compound; theory; remark; result
I41/amd Sn(101) on Fm-3m LaH2(111); r²SCAN+rVV10; -; "work of separation 1.48 J/m²; shortest distance across 3.20 Å; contact potential 1.57 eV"
Pm-3m ThRh3(100) on I4/mmm Ca4Sb2O(001); r²SCAN+rVV10; this method failed a lab check: work of separation; work of separation 2.21 J/m²
film of hexagonal AlN (11-20) on HfO2 (010) (Pbca); r²SCAN+rVV10; -; "work of separation 4.75 J/m²; shortest distance across 1.76 Å; interface dipole -0.91 eV"
film of fcc Pt (111) on α-SeO2 (100); r²SCAN+rVV10; this method failed a lab check: work of separation; work of separation 0.46 J/m²
film of rhombohedral Ga7Te10 (01-12) on cubic InAs (110); r²SCAN+rVV10; -; "work of separation 0.56 J/m²; shortest distance across 2.40 Å; interface dipole 0.30 eV"
film of TiO2 (110) (P4_2/mnm) on cubic TiCoSb (110); r²SCAN+rVV10; -; "work of separation 1.24 J/m²; shortest distance across 1.96 Å; interface dipole 0.72 eV"
I4/mmm In(110) on F-43m GaP(100); r²SCAN+rVV10; this method failed a lab check: work of separation; work of separation 1.42 J/m²
Pm-3m Fe4N(100) on P4/nmm NdSF(001); r²SCAN+rVV10; this method failed a lab check: work of separation; work of separation 1.89 J/m²
VB (101) (CrB structure) with a Sb (0001) overlayer; r²SCAN+rVV10; -; "work of separation 1.53 J/m²; contact angle 0 degrees; spacing 1.73 Å"
film of orthorhombic Bi2SiO5 (110) on rhombohedral RbTmO2 (10-11); r²SCAN+rVV10; -; "work of separation 0.813 J/m²; shortest distance across 2.12 Å; interface dipole 1.70 eV"
film of orthorhombic TiSi (210) on orthorhombic ScGe (001); r²SCAN+rVV10; -; "work of separation 2.01 J/m²; shortest distance across 2.35 Å; contact potential 0.73 eV"
P42/mnm MoO2(100) on P4/nmm ZrSiSe(001); r²SCAN+rVV10; -; "work of separation 0.288 J/m²; shortest distance across 2.93 Å; contact potential 1.40 eV"
Pm-3n Mo3Ga(111) on P21/m Ir4Si5(001); r²SCAN+rVV10; -; "work of separation 4.67 J/m²; shortest distance across 2.55 Å; contact potential -0.29 eV"
film of tetragonal Bi2O2Te (112) on hexagonal InN (10-10); r²SCAN+rVV10; -; "work of separation 1.49 J/m²; shortest distance across 2.28 Å"
Fm-3m Pd(111) on P63mc AlN(11-20); r²SCAN+rVV10; this method failed a lab check: work of separation; work of separation 2.66 J/m²
Fm-3m MgSe(100) on Pa-3 PtAs2(100); r²SCAN+rVV10; -; "work of separation 0.53 J/m²; shortest distance across 2.47 Å; interface dipole -1.20 eV"
film of orthorhombic Cu3Sn (001) on tetragonal MoSi2 (001); r²SCAN+rVV10; -; "work of separation 2.16 J/m²; shortest distance across 2.37 Å; contact potential -0.0258 eV"
Fm-3m Cu(110) on Fm-3m Rb2TeCl6(110); r²SCAN+rVV10; this method failed a lab check: work of separation; work of separation 1.03 J/m²
film of scheelite-type ZrGeO4 (001) on cubic SrN2O6 (100); r²SCAN+rVV10; -; "work of separation 0.49 J/m²; shortest distance across 2.33 Å; interface dipole -0.44 eV"
P6/mmm YSi2(11-20) on Pmn21 Ag3PS4(100); r²SCAN+rVV10; this method failed a lab check: work of separation; work of separation 1.12 J/m²
Fd-3m NdPt2(110) on Fm-3m Au(110), fit 3; r²SCAN+rVV10; -; "work of separation 2.83 J/m²; shortest distance across 2.69 Å; contact potential -1.11 eV"
film of hexagonal Hf2S (10-12) on tetragonal Hf2Si (001); r²SCAN+rVV10; -; "work of separation 3.29 J/m²; shortest distance across 2.62 Å; contact potential -0.84 eV"
film of hexagonal Ti (0001) on orthorhombic AgCuS (001); r²SCAN+rVV10; this method failed a lab check: work of separation; work of separation 3.71 J/m²
Sn-terminated Zr2SnC (0001) (211 MAX structure) with a V (110) overlayer; r²SCAN+rVV10; -; "work of separation 3.53 J/m²; work of adhesion (at most twice the metal's surface energy) 3.53 J/m²; contact angle 78 degrees; spacing 2.29 Å"